(0001) TeS<sub>2</sub> surface in P-3m1 / r2SCAN+rVV10 / surface ionization energy: 6.14 eV
(0001) CrScTeO<sub>6</sub> surface in P-31c / r2SCAN+U / surface ionization energy: 7.15 eV
LiBeAs in P4/nmm, (001) surface / r2SCAN+rVV10 / surface ionization energy: 3.27 eV
calcium magnesium manganese fluoride (CaMgMnF<sub>6</sub>) in P-31c, (10-11) facet, terminated by F (out of MgF), with F, Mn and MgF beneath, from the bulk band edges / r2SCAN+U / surface ionization energy: 6.91 eV
scandium titanium oxide (Sc<sub>4</sub>Ti<sub>3</sub>O<sub>12</sub>) in P-1, (1 0 -4) facet / r²SCAN / surface ionization energy: 6.65 eV
Ca-Zn-Bi compound CaZn<sub>2</sub>Bi<sub>2</sub> in P-3m1, (10-11) facet, 10.4 Å film / LDA / surface ionization energy: 4.10 eV
rhombohedral NbLi₆RbO₆ (101̄1) surface in R3̄m, rhombohedral / r²SCAN / surface ionization energy: 3.62 eV
Rb2LiRhBr6 in P-3m1, (11-20) surface, 7.3 Å film / HSE06 / surface ionization energy: 6.78 eV